First-principles data

DFT-r2SCAN predicts that Co2NiPt9 (P4/mmm) has a (ρλ)_max (worst transport axis) of 8.63 ×10⁻¹⁶ Ω m² and a charge-current spin polarization P_j of 22 %.
r2SCAN+U gives CaIn2CrF6 (Pmmn) a paramagnetic Curie–Weiss temperature of -3.1 K.
DFT-r2SCAN predicts that Sc5Pt4Cu (P4/mmm) has a (ρλ)_max (worst transport axis) of 23.5 ×10⁻¹⁶ Ω m².
DFT-HSE06 gives Hg3STe2 (P3m1) (on the lattice of Cd3STe2) a calculated band gap of 0.0 eV.
r2SCAN+rVV10 gives CePdBi (F-43m) an n-type DOS effective mass of 2.1 m_0, a conduction band effective density of states N_c at 300 K of 7.8e+19 cm^-3, a splitting between the lowest CB and the next like-spin CB of 0.32 eV, a hole effective mass of 13 m_0, a hole DOS mass m_dh of 19 m_0 and a valence band effective density of states N_v at 300 K of 2.1e+21 cm^-3.
DFT-r2SCAN gives Co2Sc3B2N3 (I4/mmm) an average Bader volume of Co of 10.9 Å3, an average Bader volume of Sc of 9.0 Å3, an average Bader volume of B of 6.2 Å3 and an average Bader volume of N of 13.8 Å3.
r2SCAN+U gives Cr3Nb2WO12 (I41md) a net spin moment of 0.6 μ_B/atom.
mBEEF gives Mg2PbHg4Te7 (R3m) (remark: doubtful: the gap is so narrow that the bands may be crossed or inverted) a calculated band gap of 0.1 eV.
r2SCAN+rVV10 predicts that glassy aluminum barium silicon hafnium oxynitride (Al0.51Ba0.27Si0.16Hf0.06O0.8N0.45) (remark: a learned potential made the glass) has a density ρ of 4.330 g cm⁻³, a Young's modulus of 98.260 GPa, a mean cation coordination number of 5.038, a mean bond length of 2.239 Å and a formation energy E_f of -2.498 eV per atom.
DFT-r2SCAN gives Ni7Pt5 (P2) (remark: metallic, and in good metals electrons carry most of the heat) a K/μ of 2.55, a longitudinal speed of sound of 4.71 km/s, a shear sound velocity of 2.39 km/s, a mean sound speed of 2.68 km/s, a Debye characteristic temperature of 341 K and an amorphous limit of the lattice thermal conductivity of 0.96 W/(m K).
RPBE predicts that spinel cadmium chromite (Fd-3m) (remark: of the electrons alone, at long wavelengths) has a refractive index (RI) of 2.45 and a birefringence Δn of 0.000.
r2SCAN with spin–orbit coupling gives n-type carriers in La2NCl3 (Ibam) a Seebeck coefficient at 300 K and a carrier concentration of 1e+18 cm⁻³ of -601 μV/K, a Seebeck coefficient at 300 K and a carrier concentration of 1e+19 cm⁻³ of -404 μV/K, a Seebeck coefficient at 300 K and a carrier concentration of 1e+20 cm⁻³ of -223 μV/K and a Seebeck coefficient at 300 K and a carrier concentration of 1e+21 cm⁻³ of -95 μV/K.
DFT-r2SCAN predicts that molybdenum trioxide (P-1) has a formation energy per atom of -2.1 eV per atom. Measurements on MoO3 (orthorhombic MoO3 type, Pnma) find a formation enthalpy of -180.3 kcal/mol, or -1.955 eV/atom (298 K).
DFT-r2SCAN gives ZrCoGa (P-62m) a compression modulus of 144 GPa.
DFT (LDA) gives Zn3S2Se (P3m1) (+1.5% biaxial strain in the (0001) plane) a V/N of 20 Å³ per atom.
DFT-PBEsol gives Li2HgGeS2Se2 (Fmm2) (-1% biaxial strain in the (001) plane) (remark: doubtful) a hole effective mass m_h* harmonically averaged over directions of 0.993 m_0.